Computed values

Calculations on SrRuZn$_{2}$Ga (P4/mmm) with r2SCAN meta-GGA yield a Fermi-level DOS projected onto Sr 4d orbitals (per eV per Sr atom) of 0.32, a Fermi-level DOS projected onto Ru 4d orbitals (per eV per Ru atom) of 0.40, a Fermi-level DOS projected onto Zn 3d orbitals (per eV per Zn atom) of 0.011, a Fermi-level DOS projected onto Ga 4s orbitals (per eV per Ga atom) of 0.018 and a Fermi-level DOS projected onto Ga 4p orbitals (per eV per Ga atom) of 0.45. With r2SCAN meta-GGA, we obtain for Ca$_{2}$Pt$_{2}$ZnSn$_{3}$ (Cm) a Fermi-level DOS projected onto Ca 3d orbitals (per eV per Ca atom) of 0.29, a Fermi-level DOS projected onto Pt 5d orbitals (per eV per Pt atom) of 0.15, a Fermi-level DOS projected onto Zn 3d orbitals (per eV per Zn atom) of 0.008, a Fermi-level DOS projected onto Sn 5s orbitals (per eV per Sn atom) of 0.039 and a Fermi-level DOS projected onto Sn 5p orbitals (per eV per Sn atom) of 0.30. With r2SCAN meta-GGA, we obtain for Mg4Sn2Bi (P21/m) a Fermi-level DOS projected onto Sn 5s orbitals (per eV per Sn atom) of 0.046, a Fermi-level DOS projected onto Sn 5p orbitals (per eV per Sn atom) of 0.68, a Fermi-level DOS projected onto Bi 6s orbitals (per eV per Bi atom) of 0.024 and a Fermi-level DOS projected onto Bi 6p orbitals (per eV per Bi atom) of 0.52. Calculations on Ti$_{3}$MoPd (Cmcm) with r2SCAN meta-GGA yield a Fermi-level DOS projected onto Ti 3d orbitals (per eV per Ti atom) of 0.76, a Fermi-level DOS projected onto Mo 4d orbitals (per eV per Mo atom) of 0.40 and a Fermi-level DOS projected onto Pd 4d orbitals (per eV per Pd atom) of 0.14. With r2SCAN meta-GGA, we obtain for ScSeS (P21) a Fermi-level DOS projected onto Sc 3d orbitals (per eV per Sc atom) of 0.024, a Fermi-level DOS projected onto Se 4p orbitals (per eV per Se atom) of 0.14 and a Fermi-level DOS projected onto S 3p orbitals (per eV per S atom) of 0.008. With r2SCAN meta-GGA, we obtain for Sc5SbAs4 (I4/m) a Fermi-level DOS projected onto Sc 3d orbitals (per eV per Sc atom) of 0.15, a Fermi-level DOS projected onto Sb 5s orbitals (per eV per Sb atom) of 0.00, a Fermi-level DOS projected onto Sb 5p orbitals (per eV per Sb atom) of 0.11, a Fermi-level DOS projected onto As 4s orbitals (per eV per As atom) of 0.00 and a Fermi-level DOS projected onto As 4p orbitals (per eV per As atom) of 0.070. With r2SCAN meta-GGA, we obtain for HfPt$_{6}$In (P4/mmm) a Fermi-level DOS projected onto Hf 5d orbitals (per eV per Hf atom) of 0.16, a Fermi-level DOS projected onto Pt 5d orbitals (per eV per Pt atom) of 0.56, a Fermi-level DOS projected onto In 5s orbitals (per eV per In atom) of 0.043 and a Fermi-level DOS projected onto In 5p orbitals (per eV per In atom) of 0.12. With r2SCAN meta-GGA, we obtain for Ta3Nb2B6 (Cmmm) a Fermi-level DOS projected onto Ta 5d orbitals (per eV per Ta atom) of 0.41, a Fermi-level DOS projected onto Nb 4d orbitals (per eV per Nb atom) of 0.54 and a Fermi-level DOS projected onto B 2p orbitals (per eV per B atom) of 0.064. Calculations on Ru (Fmm2) with r2SCAN meta-GGA yield a Fermi-level DOS projected onto Ru 4d orbitals (per eV per Ru atom) of 0.68. Calculations on La$_{2}$ScRh$_{3}$As$_{4}$ (P$\bar{4}$m2) with r2SCAN meta-GGA yield a Fermi-level DOS projected onto La 5d orbitals (per eV per La atom) of 0.33, a Fermi-level DOS projected onto La 4f orbitals (per eV per La atom) of 0.089, a Fermi-level DOS projected onto Sc 3d orbitals (per eV per Sc atom) of 0.62, a Fermi-level DOS projected onto Rh 4d orbitals (per eV per Rh atom) of 0.50, a Fermi-level DOS projected onto As 4s orbitals (per eV per As atom) of 0.030 and a Fermi-level DOS projected onto As 4p orbitals (per eV per As atom) of 0.23. Calculations on Ba$_{4}$PtAu (P4/mmm) with r2SCAN meta-GGA yield a Fermi-level DOS projected onto Ba 5d orbitals (per eV per Ba atom) of 0.66, a Fermi-level DOS projected onto Pt 5d orbitals (per eV per Pt atom) of 0.049 and a Fermi-level DOS projected onto Au 5d orbitals (per eV per Au atom) of 0.017. With r2SCAN meta-GGA, we obtain for CaLaRu$_{2}$Si$_{4}$ (Pm) a Fermi-level DOS projected onto Ca 3d orbitals (per eV per Ca atom) of 0.24, a Fermi-level DOS projected onto La 5d orbitals (per eV per La atom) of 0.45, a Fermi-level DOS projected onto La 4f orbitals (per eV per La atom) of 0.063, a Fermi-level DOS projected onto Ru 4d orbitals (per eV per Ru atom) of 0.44 and a Fermi-level DOS projected onto Si 3p orbitals (per eV per Si atom) of 0.18. With r2SCAN meta-GGA, we obtain for cubic silicon diarsenide a Fermi-level DOS projected onto Si 3p orbitals (per eV per Si atom) of 0.019, a Fermi-level DOS projected onto As 4s orbitals (per eV per As atom) of 0.004 and a Fermi-level DOS projected onto As 4p orbitals (per eV per As atom) of 0.17. Calculations on NbCo$_{2}$Ir (P4/mmm) with r2SCAN meta-GGA yield a Fermi-level DOS projected onto Nb 4d orbitals (per eV per Nb atom) of 0.17, a Fermi-level DOS projected onto Co 3d orbitals (per eV per Co atom) of 0.76 and a Fermi-level DOS projected onto Ir 5d orbitals (per eV per Ir atom) of 0.36. Calculations on YPtIn$_{6}$ (P4/mmm) with r2SCAN meta-GGA yield a Fermi-level DOS projected onto Y 4d orbitals (per eV per Y atom) of 0.47, a Fermi-level DOS projected onto Pt 5d orbitals (per eV per Pt atom) of 0.078, a Fermi-level DOS projected onto In 5s orbitals (per eV per In atom) of 0.041 and a Fermi-level DOS projected onto In 5p orbitals (per eV per In atom) of 0.14. Calculations on Sc$_{2}$ZrFe$_{4}$Si$_{4}$ (Immm) with r2SCAN meta-GGA yield a Fermi-level DOS projected onto Sc 3d orbitals (per eV per Sc atom) of 0.50, a Fermi-level DOS projected onto Zr 4d orbitals (per eV per Zr atom) of 0.52, a Fermi-level DOS projected onto Fe 3d orbitals (per eV per Fe atom) of 0.74 and a Fermi-level DOS projected onto Si 3p orbitals (per eV per Si atom) of 0.12.